AlSn16(BF4)7F28 (space group Cm); r²SCAN+rVV10; net magnetic moment 0.00 μB/formula unit
cubic Cs$_2$PbHgCl$_6$ (space group Fm$\bar{3}$m); r²SCAN+rVV10; net magnetic moment 0.00 μB/formula unit
UAlSi (space group I-4m2); r²SCAN (remark: the magnetic order is undecided); net magnetic moment 0.0 μB/formula unit
tetragonal AgInS$_2$ (space group P4$_2$/m); GGA-PBE; net magnetic moment 0.00 μB/formula unit
cubic Ca$_2$SiO$_4$ (space group Fd$\bar{3}$m); HSE; net magnetic moment 0.00 μB/formula unit
η-carbide-type Ti$_4$Ni$_2$O; LAK; net magnetic moment 3.17 μB/formula unit
tetragonal V$_2$SbO$_6$ (space group P4$_2$nm); r²SCAN+U; net magnetic moment 0.00 μB/formula unit
orthorhombic LuFe$_4$Ge$_2$ (space group Pnnm); GGA-PBE; net magnetic moment 8.04 μB/formula unit
cubic Mn$_7$Pb (space group Fm$\bar{3}$m); MS2 (remark: another spin order may be lower); net magnetic moment 27.19 μB/formula unit
tetragonal GdIr$_2$Ga$_2$ (space group P4/nmm); r²SCAN (remark: the magnetic order is undecided); net magnetic moment 0.00 μB/formula unit
orthorhombic Ta$_3$MnFe$_2$ (space group Cmmm); r²SCAN; net magnetic moment 1.91 μB/formula unit
Cs2NpBr4F2 (space group C2/m); r²SCAN+rVV10; net magnetic moment 3.00 μB/formula unit
rhombohedral Gd$_6$AcSc$_7$O$_{14}$ (space group R$\bar{3}$); r²SCAN; net magnetic moment 0.00 μB/formula unit
MgPd (space group P4/mmm); revTPSS; net magnetic moment 0.00 μB/formula unit
cubic Ni$_9$Pd$_2$B$_{10}$ (space group Pm$\bar{3}$m); r²SCAN; net magnetic moment 0.00 μB/formula unit
TiMnBe4 (space group F-43m); r²SCAN; net magnetic moment 1.00 μB/formula unit